Computed values

compound & space group & theory & result \\
\hline
trigonal Pt$_{2}$Ca$_{3}$ & P$\bar{3}$m1, no. 164 & r2SCAN & states at the Fermi level per eV per atom of its element (Ca 3d) 0.26; states at the Fermi level per eV per atom of its element (Pt 5d) 0.079 \\
monoclinic Ti$_{5}$AmSr$_{4}$O$_{15}$ & C2/m, no. 12 & r²SCAN+U & states at the Fermi level per eV per atom of its element (Sr 4d) 0.015; states at the Fermi level per eV per atom of its element (Am 6d) 0.025; states at the Fermi level per eV per atom of its element (Am 5f) 2.13; states at the Fermi level per eV per atom of its element (Ti 3d) 0.39; states at the Fermi level per eV per atom of its element (O 2p) 0.012 \\
tetragonal AgPt$_{3}$Ca$_{2}$Si$_{4}$ & P$\bar{4}$m2, no. 115 & r2SCAN & states at the Fermi level per eV per atom of its element (Ca 3d) 0.35; states at the Fermi level per eV per atom of its element (Pt 5d) 0.26; states at the Fermi level per eV per atom of its element (Ag 4d) 0.10; states at the Fermi level per eV per atom of its element (Si 3p) 0.44 \\
tetragonal Ga$_{2}$YSi & P4/mmm, no. 123 & r2SCAN & states at the Fermi level per eV per atom of its element (Y 4d) 0.36; states at the Fermi level per eV per atom of its element (Ga 4s) 0.091; states at the Fermi level per eV per atom of its element (Ga 4p) 0.28; states at the Fermi level per eV per atom of its element (Si 3p) 0.29 \\
Au & Fm-3m & r2SCAN & states at the Fermi level per eV per atom of its element (Au 5d) 0.085 \\
monoclinic Cu$_{3}$Rh & C2/m, no. 12 & r2SCAN & states at the Fermi level per eV per atom of its element (Rh 4d) 1.14; states at the Fermi level per eV per atom of its element (Cu 3d) 0.15 \\
tetragonal In$_{2}$Pd$_{9}$Sb & P4/mmm, no. 123 & r2SCAN & states at the Fermi level per eV per atom of its element (Pd 4d) 0.51; states at the Fermi level per eV per atom of its element (In 5s) 0.16; states at the Fermi level per eV per atom of its element (In 5p) 0.19; states at the Fermi level per eV per atom of its element (Sb 5s) 0.027; states at the Fermi level per eV per atom of its element (Sb 5p) 0.31 \\
cubic AlCuNiNb & F$\bar{4}$3m, no. 216 & r2SCAN & states at the Fermi level per eV per atom of its element (Nb 4d) 1.09; states at the Fermi level per eV per atom of its element (Ni 3d) 0.62; states at the Fermi level per eV per atom of its element (Cu 3d) 0.075; states at the Fermi level per eV per atom of its element (Al 3p) 0.21 \\
Zr5Rh6In & Immm & r2SCAN & states at the Fermi level per eV per atom of its element (Zr 4d) 0.73; states at the Fermi level per eV per atom of its element (Rh 4d) 0.50; states at the Fermi level per eV per atom of its element (In 5s) 0.050; states at the Fermi level per eV per atom of its element (In 5p) 0.38 \\
orthorhombic In$_{4}$AuEu & Cmcm, no. 63 & r2SCAN & states at the Fermi level per eV per atom of its element (Eu 5d) 0.33; states at the Fermi level per eV per atom of its element (Eu 4f) 0.29; states at the Fermi level per eV per atom of its element (Au 5d) 0.064; states at the Fermi level per eV per atom of its element (In 5s) 0.083; states at the Fermi level per eV per atom of its element (In 5p) 0.21 \\
tetragonal Al$_{2}$NiFe & P4/mmm, no. 123 & r2SCAN & states at the Fermi level per eV per atom of its element (Fe 3d) 1.21; states at the Fermi level per eV per atom of its element (Ni 3d) 0.40; states at the Fermi level per eV per atom of its element (Al 3p) 0.14 \\
rhombohedral AlAuBa$_{2}$ & R3m, no. 160 & r²SCAN+rVV10 & states at the Fermi level per eV per atom of its element (Ba 5d) 0.69; states at the Fermi level per eV per atom of its element (Au 5d) 0.066; states at the Fermi level per eV per atom of its element (Al 3p) 0.70 \\
orthorhombic Zn$_{6}$Pd$_{5}$Mg & Immm, no. 71 & r2SCAN & states at the Fermi level per eV per atom of its element (Pd 4d) 0.23; states at the Fermi level per eV per atom of its element (Zn 3d) 0.007 \\
tetragonal CoFeGd$_{2}$Si$_{2}$ & P$\bar{4}$m2, no. 115 & r2SCAN & states at the Fermi level per eV per atom of its element (Gd 5d) 0.86; states at the Fermi level per eV per atom of its element (Gd 4f) 0.034; states at the Fermi level per eV per atom of its element (Fe 3d) 1.04; states at the Fermi level per eV per atom of its element (Co 3d) 0.46; states at the Fermi level per eV per atom of its element (Si 3p) 0.23 \\
tetragonal Zn$_{4}$Rh & I4/m, no. 87 & r2SCAN & states at the Fermi level per eV per atom of its element (Rh 4d) 0.48; states at the Fermi level per eV per atom of its element (Zn 3d) 0.008 \\
monoclinic In$_{6}$Te$_{7}$ & P2$_{1}$/m, no. 11 & r²SCAN+rVV10 & states at the Fermi level per eV per atom of its element (In 5s) 0.023; states at the Fermi level per eV per atom of its element (In 5p) 0.009; states at the Fermi level per eV per atom of its element (Te 5s) 0.002; states at the Fermi level per eV per atom of its element (Te 5p) 0.040 \\
tetragonal In$_{8}$Pd$_{4}$Y & I4/mmm, no. 139 & r2SCAN & states at the Fermi level per eV per atom of its element (Y 4d) 0.79; states at the Fermi level per eV per atom of its element (Pd 4d) 0.22; states at the Fermi level per eV per atom of its element (In 5s) 0.064; states at the Fermi level per eV per atom of its element (In 5p) 0.21 \\
monoclinic Ru$_{2}$Ca$_{2}$BP$_{2}$ & C2/m, no. 12 & r2SCAN & states at the Fermi level per eV per atom of its element (Ca 3d) 0.19; states at the Fermi level per eV per atom of its element (Ru 4d) 0.41; states at the Fermi level per eV per atom of its element (B 2p) 0.15; states at the Fermi level per eV per atom of its element (P 3p) 0.22 \\
orthorhombic Al$_{5}$Cu$_{6}$ & Cmmm, no. 65 & r2SCAN & states at the Fermi level per eV per atom of its element (Cu 3d) 0.061; states at the Fermi level per eV per atom of its element (Al 3p) 0.24 \\
orthorhombic InLa$_{5}$ & Cmmm, no. 65 & r2SCAN & states at the Fermi level per eV per atom of its element (La 5d) 1.02; states at the Fermi level per eV per atom of its element (La 4f) 0.12; states at the Fermi level per eV per atom of its element (In 5s) 0.022; states at the Fermi level per eV per atom of its element (In 5p) 0.39 \\
rhombohedral BiBa$_{3}$O$_{6}$ & R$\bar{3}$, no. 148 & r2SCAN & states at the Fermi level per eV per atom of its element (Ba 5d) 0.057; states at the Fermi level per eV per atom of its element (Bi 6s) 0.002; states at the Fermi level per eV per atom of its element (Bi 6p) 0.005; states at the Fermi level per eV per atom of its element (O 2p) 0.99 \\
orthorhombic Zn$_{4}$Pd & Cmmm, no. 65 & r2SCAN & states at the Fermi level per eV per atom of its element (Pd 4d) 0.17; states at the Fermi level per eV per atom of its element (Zn 3d) 0.005 \\
TiMn2Rh3 & Cmmm & r2SCAN & states at the Fermi level per eV per atom of its element (Ti 3d) 0.26; states at the Fermi level per eV per atom of its element (Mn 3d) 0.12; states at the Fermi level per eV per atom of its element (Rh 4d) 0.13 \\
monoclinic Bi$_{6}$La$_{5}$Ba & C2/m, no. 12 & r²SCAN+rVV10 & states at the Fermi level per eV per atom of its element (Ba 5d) 0.20; states at the Fermi level per eV per atom of its element (La 5d) 0.17; states at the Fermi level per eV per atom of its element (La 4f) 0.094; states at the Fermi level per eV per atom of its element (Bi 6s) 0.002; states at the Fermi level per eV per atom of its element (Bi 6p) 0.60 \\
monoclinic Sn$_{5}$Fe$_{2}$Hf$_{4}$ & P2/m, no. 10 & r2SCAN & states at the Fermi level per eV per atom of its element (Hf 5d) 0.41; states at the Fermi level per eV per atom of its element (Fe 3d) 0.56; states at the Fermi level per eV per atom of its element (Sn 5s) 0.049; states at the Fermi level per eV per atom of its element (Sn 5p) 0.23 \\
rhombohedral Zr$_{2}$Ba$_{3}$S$_{6}$ & R$\bar{3}$c, no. 167 & r²SCAN+rVV10 & states at the Fermi level per eV per atom of its element (Ba 5d) 0.26; states at the Fermi level per eV per atom of its element (Zr 4d) 0.68; states at the Fermi level per eV per atom of its element (S 3p) 0.039 \\
tetragonal MoScGe & P4/nmm, no. 129 & r2SCAN & states at the Fermi level per eV per atom of its element (Sc 3d) 1.19; states at the Fermi level per eV per atom of its element (Mo 4d) 0.70; states at the Fermi level per eV per atom of its element (Ge 4s) 0.021; states at the Fermi level per eV per atom of its element (Ge 4p) 0.14 \\
Sc2CuAuSn2 & Pm & r2SCAN & states at the Fermi level per eV per atom of its element (Sc 3d) 0.21; states at the Fermi level per eV per atom of its element (Cu 3d) 0.013; states at the Fermi level per eV per atom of its element (Au 5d) 0.010; states at the Fermi level per eV per atom of its element (Sn 5s) 0.001; states at the Fermi level per eV per atom of its element (Sn 5p) 0.049 \\
orthorhombic GaCa$_{2}$Sr & Cmcm, no. 63 & r2SCAN & states at the Fermi level per eV per atom of its element (Sr 4d) 0.32; states at the Fermi level per eV per atom of its element (Ca 3d) 0.26; states at the Fermi level per eV per atom of its element (Ga 4s) 0.011; states at the Fermi level per eV per atom of its element (Ga 4p) 0.31 \\
tetragonal ZnPt$_{14}$Nb & P4/mmm, no. 123 & r2SCAN & states at the Fermi level per eV per atom of its element (Nb 4d) 0.52; states at the Fermi level per eV per atom of its element (Pt 5d) 1.06; states at the Fermi level per eV per atom of its element (Zn 3d) 0.015 \\
tetragonal SnAgTi$_{2}$ & P4/mmm, no. 123 & r2SCAN & states at the Fermi level per eV per atom of its element (Ti 3d) 0.47; states at the Fermi level per eV per atom of its element (Ag 4d) 0.043; states at the Fermi level per eV per atom of its element (Sn 5s) 0.002; states at the Fermi level per eV per atom of its element (Sn 5p) 0.068 \\
orthorhombic Zn$_{4}$NiBa & Immm, no. 71 & r2SCAN & states at the Fermi level per eV per atom of its element (Ba 5d) 0.80; states at the Fermi level per eV per atom of its element (Ni 3d) 0.44; states at the Fermi level per eV per atom of its element (Zn 3d) 0.006 \\